PbMnPtO6 [P-31c] was studied in r2SCAN meta-GGA, where its field gradient Vzz (O) equals -12.7 ×10²¹ V/m², its field gradient's asymmetry (O) equals 0.48, its quadrupole coupling size (O) equals 7.89 MHz and its highest NQR line (O) equals 2.27 MHz. Within r2SCAN meta-GGA, Ti8Si [P-3m1] is found to have a density of 4.61 g/cm³, an energy above competing phases of 53 meV/atom, a cohesive energy of 4.87 eV/atom and a states at Fermi level of 0.56 per eV per atom.